| Crystal | Space group | Theory | Result |
|---|---|---|---|
| Ba$_{2}$ZrH$_{8}$ | Pnma | r2SCAN | conduction-band density-of-states effective mass 3.3 m_e; CB effective density of states at 300 K 1.5e+20 cm⁻³; energy separation between the two lowest conduction bands 0.00 eV; m$_{h}$* 2.5 m_e; valence band DOS mass 5.2 m_e; valence band effective density of states N$_{v}$ at 300 K 3e+20 cm⁻³ |
| BaPd8P4 | I4/m | r2SCAN | average Bader volume per Ba atom 26.9 Å^3; average Bader volume per Pd atom 16.9 Å^3; average Bader volume per P atom 15.9 Å^3 |